Calculations on GaTlSe₂ (space group #23) with DFT (PBE) yield a cell volume (Z = 4) of 441.1 Å³ and a volume per atom of 27.57 Å³.
Calculations on CdAcCsTe₃ (space group #63) with r2SCAN+rVV10 yield a unit cell volume of 988.8 Å³ and a number of formula units Z of 4.
Calculations on corundum-type Co₂O₃ with r2SCAN+U yield a unit cell volume (hexagonal axes) of 254.7 Å³, a number of formula units Z of 6 and a volume per atom of 8.490 Å³.
Calculations on Mg2Si (space group Fm-3m) with HSE06 hybrid DFT yield a unit cell volume (Z = 4) of 253.5 Å³.
With DFT-LDA, we obtain for MgSrSb (space group #139) a volume of the unit cell (12 atoms) of 336.4 Å³.
With MACE-MPA-0 (machine-learned potential), we obtain for ordered W₀.₁₂₅Mo₀.₈₇₅ (space group #10) a cell volume V of 125.7 Å³ and a number of atoms in the cell of 8.
With r2SCAN meta-GGA, we obtain for Ag₂PdSc (space group #216) a unit cell volume (Z = 4) of 279.5 Å³ and a volume per atom of 17.47 Å³.
Calculations on BeGeAs2 (space group I-42d) with optB86b-vdW yield a volume of the conventional unit cell of 318.4 Å³ and a number of atoms in the cell of 16.
With EAM (force field), we obtain for Cu₈PdMg₃ (space group #115) a volume of the unit cell of 176.0 Å³ and a number of formula units Z of 1.
With r2SCAN meta-GGA, we obtain for WIn₂CuO₄ (space group #14) a unit cell volume (16 atoms) of 229.3 Å³.
Calculations on AlGaPd₂Co₂Re₂ (space group #115) with HSE06 hybrid DFT (remark: doubtful) yield a volume of the unit cell of 110.8 Å³ and a number of formula units Z of 1.
With r2SCAN+U+rVV10, we obtain for CoSbF₆ (space group #2) a volume of the conventional unit cell of 211.0 Å³, a number of atoms in the cell of 16 and a volume per atom of 13.19 Å³.
Calculations on Hg₂Mg₃Se₅ (space group #119) with r2SCAN meta-GGA yield a unit-cell volume of 550.7 Å³, a number of formula units Z of 2 and a volume per atom of 27.54 Å³.
With r2SCAN+rVV10, we obtain for CsRbSn2O3 (space group R-3m) a unit-cell volume (hexagonal axes) of 508.8 Å³, a number of atoms in the cell of 21 and a volume per atom of 24.23 Å³.
With DFT (PBE), we obtain for L12 NbZn3 (space group Pm-3m) a cell volume V (4 atoms) of 61.04 Å³ and a volume per atom of 15.26 Å³.
With r2SCAN+D4, we obtain for SiIF₅ (space group #8) a conventional cell volume of 267.1 Å³, a number of atoms in the cell of 14 and a volume per atom of 19.08 Å³.
Calculations on NiAgAl2 (space group R3m) with DFT-LDA yield a cell volume (hexagonal axes) of 168.2 Å³ and a number of atoms in the cell of 12.
With DFT (PBE), we obtain for Li11Si2B3 (space group Cmmm) a unit cell volume (Z = 2) of 465.6 Å³.
Calculations on Mn₅Li₁₁SbO₁₈ (space group #5) with r2SCAN+U yield a cell volume V (70 atoms) of 612.5 Å³ and a volume per atom of 8.750 Å³.
With r2SCAN+rVV10, we obtain for BiAs (space group #12) a unit-cell volume (8 atoms) of 228.4 Å³.
With GFN1-xTB (tight binding), we obtain for Ga6Al4As5P3Sb2 (space group C2) a volume of the conventional unit cell of 939.6 Å³, a number of atoms in the cell of 40 and a volume per atom of 23.49 Å³.
With vdW-DF2, we obtain for Ag₂Y (space group #139) a conventional cell volume (Z = 2) of 142.0 Å³ and a volume per atom of 23.66 Å³.
Calculations on AlFeU (space group #38) with r2SCAN meta-GGA yield a volume of the conventional unit cell of 312.3 Å³ and a number of formula units Z of 6.
With r2SCAN meta-GGA, we obtain for Rh2ZrAl (space group Fm-3m) a volume of the unit cell of 249.6 Å³ and a number of atoms in the cell of 16.
With PET-OMat (a learned potential that was trained on PBE), at its own relaxed structure and not DFT's, we obtain for Ni₂P (space group #189) a unit cell volume of 99.99 Å³, a number of atoms in the cell of 9 and a volume per atom of 11.11 Å³.
With DFT (PBEsol), we obtain for SiSn (space group #44) a cell volume V of 226.7 Å³, a number of formula units Z of 4 and a volume per atom of 28.34 Å³.
With r2SCAN meta-GGA, we obtain for La₁₂Y₁₁ScO₄₈ (space group #8) a conventional cell volume (144 atoms) of 2023 Å³ and a volume per atom of 14.05 Å³.
Calculations on Zn₃SeTe₂ (space group #119) with SevenNet-0 (machine-learned potential) yield a unit cell volume of 330.4 Å³ and a number of atoms in the cell of 12.
Calculations on USr₂BaO₆ (space group #7) with HSE06 hybrid DFT yield a volume of the conventional unit cell of 334.2 Å³ and a number of formula units Z of 2.
Calculations on ordered Si₀.₃₁₂₅Ge₀.₆₈₇₅ (space group #6) with r2SCAN meta-GGA yield a unit cell volume of 349.5 Å³ and a number of atoms in the cell of 16.
Calculations on C14 Laves phase Co₂Nb with DFT (PBEsol) (remark: doubtful) yield a unit cell volume of 147.6 Å³, a number of formula units Z of 4 and a volume per atom of 12.30 Å³.
Calculations on kesterite SnZnCu₂S₄ with r2SCAN meta-GGA yield a conventional cell volume of 317.0 Å³ and a number of atoms in the cell of 16.